crystal, functional, result
P212121 ZnO2H2(010) on P63/mmc MoTe2(0001), r2SCAN+rVV10, work of separation W_sep 0.389 J/m²; shortest interatomic distance across the interface 2.88 Å; interfacial dipole shift 0.733 eV
"P6_3/mmc Ti2InN(0001)/P-6m2 MoC(10-10), fit 4", r2SCAN+rVV10, work of separation W_sep 6.16 J/m²; shortest interatomic distance across the interface 1.98 Å; work function difference (Ti2InN minus MoC) -0.544 eV